| Compound | Symmetry | System | Method | Result |
|---|---|---|---|---|
| La₈IrRuZn₆ | Cmmm, orthorhombic | under 1 GPa | DFT (r2SCAN) | longest Ru–neighbour distance in the first coordination sphere 3.144 Å; change in cell volume -1.607 % |
| VRu₂ | Immm, orthorhombic | (100) plane strained biaxially by +0.8% | DFT (r2SCAN) | longest Ru–neighbour distance in the first coordination sphere 2.752 Å; perpendicular strain ε⊥ along the (100) normal -0.709 % |